Calculated properties

At the r2SCAN+rVV10 level, amorphous (Nb2O5)0.72(Ta2O5)0.28 (remark: a learned potential made the glass; the cells have voids) shows a speed of sound (longitudinal) of 4.06 km/s and a transverse sound velocity of 2.32 km/s.
At the revPBE+D3 level, DyCuGe (space group P63mc) shows a longitudinal sound speed cl of 4.62 km/s, a transverse sound velocity of 2.77 km/s and a Debye temperature θD of 347 K.
At the r2SCAN+rVV10 level, amorphous Si89B11 oxynitride with 62% N (remark: a learned potential made the glass) shows a speed of sound (longitudinal) of 8.94 km/s and a transverse sound velocity of 5.18 km/s.
According to r2SCAN+rVV10, amorphous Si67B33 oxide (remark: a learned potential made the glass) has a speed of sound (longitudinal) of 5.22 km/s and a transverse sound velocity of 3.15 km/s.
According to PBE+D3, Cr (space group Im-3m) has a longitudinal sound speed cl of 7.29 km/s, a transverse sound velocity of 4.26 km/s and a Debye temperature θD of 619 K. As measured, it has a longitudinal speed of sound of 6.622 km/s (bcc, polycrystal), a transverse speed of sound of 4005 m/s (293 K) and a Debye temperature of 630 K (low-temperature value).
At the r2SCAN+rVV10 level, amorphous (Al2O3)0.212(TiO2)0.329(B2O3)0.158(SiO2)0.301 (remark: a learned potential made the glass) shows a speed of sound (longitudinal) of 5.97 km/s and a transverse sound velocity of 3.34 km/s.
According to r2SCAN+rVV10, amorphous Si68La26B6 oxynitride with 45% N (remark: a learned potential made the glass) has a speed of sound (longitudinal) of 5.80 km/s and a transverse sound velocity of 3.20 km/s.